Simulation summary

Formula & Space group & Case & Theory & N(E) within ~0.2 eV of E_F [states/eV per atom] \\
\hline
OsO2 & #136 & +1% (001) biaxial strain & DFT (PBE) & 0.486 \\